## SrMg4Pd [Pmma], (100) face, outermost layer Mg, subsurface Mg and SrMgPd
r2SCAN results
workfunction: 3.32 eV

## Mg2LaZn4 [I4/mmm], (100) face, film thickness 10.4 Å
PBEsol+D3(BJ) results
workfunction: 4.12 eV